First-principles data

Formula & Space group & Case & Theory & Remark & Result \\
\hline
ZrMoN$_{2}$ (zirconium molybdenum nitride) & No. 187 & - & r2SCAN & without LO-TO splitting & highest Γ-point phonon frequency 595 cm⁻¹ \\
intermetallic TaW$_{2}$Mo & No. 216 & - & PET-OMAD-S (machine-learned potential) & - & mean atomic volume 16.0 Å³ per atom \\
titanium nickel tin (TiNiSn) & No. 216 & cell parameters taken from HfNiSn & PBEsol & - & theoretical minimum vertical band gap 1.134 eV \\
SnLi$_{2}$TeO$_{6}$ & No. 146 & - & a calculation of effective masses (r2SCAN on HSE06's structure, without spin-orbit coupling) & - & average hole effective mass 4.10 m_0; electron DOS mass 0.48 m_0; minimum directional electron effective mass 0.40 m_0; heaviest principal electron mass 0.55 m_0; energy of the next band above the CBM at the same k-point, relative to the CBM 4.89 eV; density of states effective mass of holes m$_{dh}$ 11.18 m_0 \\
intermetallic Ba$_{2}$Bi & No. 139 & - & r2SCAN & - & r2SCAN square-wire resistivity ρ (w = 8 nm, T = 300 K) 136.3 μΩ-cm \\
Rb$_{2}$CuMoCl$_{6}$ (rubidium copper molybdenum chloride) & No. 164 & - & r2SCAN+U & - & maximum on-site magnetic moment 2.13 Bohr magnetons; saturation magnetization 0.00 T; ferromagnetic stabilization energy relative to the lowest competing magnetic order -2 meV per magnetic atom \\
LiCoN & P21/c & - & r2SCAN+rVV10 & - & mean atomic volume 10.2 Å³ per atom \\
Sr5Mn2O9 & Cm & - & r2SCAN+U & - & mean atomic volume 14.0 Å³ per atom \\